Calculated properties

formula, symmetry, method, result
tetragonal GeO2(100) covered by cubic RbH(100), -, r²SCAN+rVV10, separation work 0.34 J m-2; closest atomic contact across the interface 3.09 Å; dipole potential step across the interface -2.09 eV
BiMn(BO3)2, P-1, r²SCAN+U, average manganese spin moment with its induced spin polarisation included 4 μ_B
FeB7, "Imm2, no. 44", r2SCAN, calculated density 3.52 g/cc; energy relative to the most stable decomposition products 110 meV per atom; E_coh 5.96 eV atom⁻¹; density of states at the Fermi energy 0.08 per eV per atom
HfZrNiAs, "P21/m, no. 11", r2SCAN, C46 8.3 GPa